With GGA-PBE, we obtain for hexagonal Mg-Mn-Ru-Au compound Mg₂Mn₂RuAu (space group P6₂22) a volume per atom of 18.0 Å3/atom.

With r²SCAN+U shifted to the HSE06 gap, we obtain for rhombohedral mercury nickel oxide (HgNiO₂) (space group R-3m) a long-wavelength index of refraction of 2.51, an ion-clamped dielectric constant of 6.28, a n at 589 nm of 2.69, a Δn (long-wavelength limit) of 0.417, a birefringence (λ = 589 nm) of 0.506 and a direct-transition absorption onset at α = 1 × 10⁴ cm⁻¹ of 2.74 eV.

With r²SCAN, we obtain for monoclinic SnHfSi₂O₇ (space group C2) (remark: signs depend on the cell's orientation) a piezoelectric strain constant d34 of 0.8 pC/N and a piezoelectric strain constant d36 of -3.0 pC/N.

With vdW-DF, we obtain for Sn2Ge2Si3 (space group R3m) (+1.6% biaxial strain in the (0001) plane, other dimensions held) a calculated Eg of 0.00 eV.

Calculations on crystalline Ni3W on amorphous ZrO2 with 7 O/nm² between them with r²SCAN with HSE06 band edges (remark: a learned potential made the glass; doubtful) yield a p-type SBH of 3.107 eV.

With r²SCAN+rVV10, we obtain for Y₅Ge₃ (10-10) on La₂Hf₂O₇ (110) a minimum distance across the interface d_min of 2.14 Å and an interface dipole barrier of 0.86 eV.

Calculations on rhombohedral Co-Ni compound Co₃Ni (space group R-3m) with r²SCAN yield an ε″ (interband, 0.5 eV) of 85, an ε″ (interband, 0.75 eV) of 45, an ε″ (interband, 1 eV) of 32, an ε″ (interband, 1.25 eV) of 27, an ε″ (interband, 1.5 eV) of 23 and an ε″ (interband, 2 eV) of 20.

With Boltzmann equation in r²SCAN+U, we obtain for ZrW3O8 (space group Pm-3m) (temperature: 300) (remark: without scattering by spins) a mean phonon thermal conductivity κph at room temperature calculated using r2SCAN with a Hubbard U correction of 23.0 W m⁻¹ K⁻¹, a r2SCAN+U BTE phonon thermal conductivity κph in the direction of poorest heat conduction at room temperature of 22.97 W m⁻¹ K⁻¹ and a ratio of maximum to minimum directional lattice thermal conductivity at room temperature from the Boltzmann transport equation with r2SCAN+U of 1.00.

With r²SCAN, we obtain for orthorhombic CaLaO₄B (space group Pnma) a vibrational free energy F_vib at T = 50 K of 78 meV/atom, a vibrational free energy F_vib at T = 100 K of 76 meV/atom, a vibrational free energy F_vib at T = 200 K of 67 meV/atom, a vibrational free energy F_vib at T = 298 K of 50 meV/atom, a vibrational free energy F_vib at T = 600 K of -36 meV/atom and a vibrational free energy F_vib at T = 1000 K of -203 meV/atom.

Calculations on rhombohedral BaMn₃C₄O₁₂ (space group R32) with r²SCAN+U yield a calculated derivative of the smallest direct gap with respect to ln V of 3.00 eV, a volume scaling exponent of the magnetic moment of 0.04 and a bulk modulus B of 88.7 GPa.

Calculations on monoclinic V-Pd compound V₅Pd₇ (1 0 0) (space group C2/m) (12.2 Å thick layer) with r²SCAN yield a work function φ of 4.41 eV.

Calculations on Cr₃Si/Si (110), with N segregation with r²SCAN yield an areal energy density of the interface of 1.13 J/m².